| crystal | symmetry | system | theory | average electron effective mass [mₑ] |
|---|---|---|---|---|
| rhombohedral Al3GaBN5 | R3m | using the InAl3BN5 cell parameters | TASK | 0.40 |